Calculations on K2NaI2Br (Immm) with PBEsol yield a unit cell volume of 449.1 Å³ and a number of atoms in the cell of 12.

Calculations on V₂Pd₂GeSi₃ (Pm, monoclinic) with PBE yield a unit cell volume of 119.6 Å³ and a number of formula units Z of 1.

Calculations on the cesium aluminum antimonide Cs₆AlSb₃ (P6₃/mmc, hexagonal) with r²SCANh yield a unit cell volume (Z = 2) of 915.6 Å³.

Calculations on Zn₄HgS₃Te₂ (Cm, monoclinic) with r2SCAN yield a unit cell volume (20 atoms) of 480.3 Å³.

With r²SCAN+rVV10, we obtain for the rubidium iron selenide RbFeSe₂ (I4̄2d, tetragonal) a unit cell volume (16 atoms) of 470.7 Å³.

Calculations on Sn₂C₅Si (Pmm2, orthorhombic) with vdW-DF2 yield a unit cell volume (Z = 1) of 120.5 Å³ and a volume per atom of 15.07 Å³.

Calculations on Zn2Hg2STe3 (P3m1) with MACE-MPA-0+D3(BJ) (machine-learned potential) yield a unit cell volume of 236.6 Å³ and a number of formula units Z of 1.

With PBEsol, we obtain for the indium aluminum phosphide In₂AlP₃ (Cm, monoclinic) a unit cell volume of 241.6 Å³ and a number of formula units Z of 2.